First-principles data

T′-lanthanum cuprate was studied in r²SCAN, where its cell volume V equals 201.2 Å³ and its number of formula units Z equals 2.